[r2SCAN] Al5PtRhSr in Imm2, no. 44: interband ε2 (0.5 eV) = 58, interband ε2 (0.75 eV) = 43, interband ε2 (1 eV) = 34, interband ε2 (1.25 eV) = 34, interband ε2 (1.5 eV) = 21, interband ε2 (2 eV) = 11